DFT results

[r2SCAN] Rb₃Sc(PO₄)₂ (P3̄m1): formation energy = -2.8 eV per atom
[r2SCAN] LaPdPtZn intermetallic (R3m): mean Bader charge (La) = 1.61 e, mean Bader charge (Pd) = -0.73 e, mean Bader charge (Pt) = -1.21 e, mean Bader charge (Zn) = 0.33 e
[r2SCAN+U] potassium indium neptunium chloride K₂InNpCl₆ (C2/m): energy above hull = 74 meV/atom, density = 3.11 g/cm³
[HSE06] manganese iron bromide MnFe₂Br₈ (C2/m): sizes of the largest moments within atomic spheres (Mn) = 4.52 μB, sizes of the largest moments within atomic spheres (Fe) = 3.88 μB, sizes of the largest moments within atomic spheres (Br) = 0.18 μB
[r2SCAN] Ba₂IrZn intermetallic (Amm2): permittivity at 633 nm (ε1) = 1.7, permittivity at 633 nm (ε2) = 17
[HSE06] aluminum nitride AlN, hafnium at the aluminum position (remark: shallow levels aren't counted): highest stable charge = 1 e, lowest stable charge = -1 e
[r2SCAN] AgZn₂ intermetallic (Cmcm): permittivity at 633 nm (ε1) = -7.9, permittivity at 633 nm (ε2) = 12
[r2SCAN+rVV10] RhSiSe (P2₁/c), metal: Al, role: anode: mean voltage with Al down to 0.05 V = 0.23 V, capacity for Al down to 0.05 V = 1340 mAh/g, change of volume with Al down to 0.05 V = 141 %
[r2SCAN] body-centered cubic Ta, (100) surface plane, outermost layer Ta, subsurface Ta: outer atoms move out from slab middle (Ta) = -0.18 Å
[r2SCAN] La4AmN5 (I4): largest spin moment within a sphere = 5.28 μB
[PBEsol] Sc₄HfTiIn₆ intermetallic (I4/mmm), +2.25% (001) biaxial strain (remark: doubtful: two programs disagree under PBEsol): net magnetic moment = 0.1 μB per atom
[r2SCAN] Sr₂Ni₅Zn₁₂ intermetallic (R3̄m): resistivity times mean free path along worst axis = 22.3 ×10⁻¹⁶ Ω m²